Calculated properties

Compound, Space group, Method, Crystallographic density D_x [g/cm3], ΔE vs. competing phases [meV per atom], Atomisation energy per atom [eV/atom], DOS at the Fermi level [per eV per atom]
hexagonal LaAu2Sb, P63/mmc, r2SCAN, 11.18, 22, 4.19, 0.19